First-principles data

Formula	Space group	Method	Remark	Result	experiment
amorphous Ge40Sb23Te37	-	r2SCAN+rVV10	a learned potential made the glass	density 5.68 g cm⁻³	-
BiScZn	I4/mmm	r²SCAN	-	density 7.567 g cm⁻³; mean nearest-neighbour (NN) spacing 2.868 Å; a 4.538 Å; unit cell dimension c 13.61 Å; average Sc-site bond length (12 nearest neighbors) 3.082 Å	-
La4PRhTe2	P2/m	r2SCAN+rVV10	-	density 6.44 g cm⁻³	-
rock-salt ScS	Fm-3m	r2SCAN+rVV10	-	density 3.65 g cm⁻³; energy relative to competing phases 14 meV atom⁻¹; cohesion energy 5.80 eV per atom; Fermi-level density of states 0.50 per eV per atom	density 3.66 g/cm³ (NaCl type, 298 K)
Cl2SSr2	P-3m1	r2SCAN+D3(BJ)	-	density 3.270 g cm⁻³; mean nearest-neighbour (NN) spacing 2.914 Å; a 4.441 Å; average Sr-site bond length (6 nearest neighbors) 2.972 Å	-
double perovskite La2LiMoO6	-	r2SCAN+U	-	density 6.27 g cm⁻³; energy relative to competing phases -1 meV atom⁻¹	-
amorphous Fe58Cr32B10	-	r²SCAN	a learned potential made the glass	density 7.113 g cm⁻³; average CN 12.505; average bond length d_avg 2.572 Å; formation energy per atom (E_form) 0.240 eV per atom	-
SrY2O4	Pnma	r²SCAN	-	density 5.35 g cm⁻³; energy relative to competing phases -11 meV atom⁻¹; cohesion energy 6.68 eV per atom	density 5.28 g/cm³ (polycrystal, 298 K, 98.8% dense, geometric measurement)
9R-silicon	-	r²SCAN	-	density 2.31 g cm⁻³; energy relative to competing phases 7 meV atom⁻¹; cohesion energy 4.66 eV per atom	Si (Fd-3m): cohesive energy 4.63 eV per atom (experimental); Si (α): density 2.33 g/cm³ (298 K)
BC2Hf6	P-31c	r²SCAN	-	density 12.11 g cm⁻³; mean nearest-neighbour (NN) spacing 2.279 Å; a 5.730 Å; unit cell dimension c 10.66 Å	-
FeGeIrRu	F-43m	r²SCAN	-	density 12.9 g cm⁻³	-
a-Ge-Sb-Te (31 at.% Sb and 30 at.% Te, balance Ge)	-	r2SCAN+rVV10	a learned potential made the glass	density 5.704 g cm⁻³; elastic modulus 35.038 GPa; average CN 3.170; average bond length d_avg 2.708 Å; formation energy per atom (E_form) 0.103 eV per atom	-
Al3As4GaMg4O4	P1	r²SCAN	-	density 3.804 g cm⁻³; mean nearest-neighbour (NN) spacing 2.050 Å; a 5.996 Å; b-axis length 6.255 Å; unit cell dimension c 7.119 Å; mean nearest-neighbour distance of Ga 1.980 Å	-
CdCuInS3	Cm	HSE06	-	density 4.693 g cm⁻³; mean nearest-neighbour (NN) spacing 2.394 Å; a 13.31 Å; b-axis length 4.018 Å; unit cell dimension c 5.651 Å; lattice parameter β (conventional cell) 115.1 °	-
PbPd7	Fm-3m	r²SCAN	-	density 12.47 g cm⁻³; mean nearest-neighbour (NN) spacing 2.820 Å; a 7.975 Å; average Pd-site bond length (12 nearest neighbors) 2.820 Å	-
Mn3GaO6	Ia-3	r²SCAN	-	density 5.34 g cm⁻³; energy relative to competing phases -7 meV atom⁻¹; cohesion energy 5.04 eV per atom	-